Calculated properties

compound  space group  theory  permittivity at 633 nm (ε1)  permittivity at 633 nm (ε2)
Zr₂Ni₂Sn  P4₂/mnm, No. 136  r2SCAN  3.0  25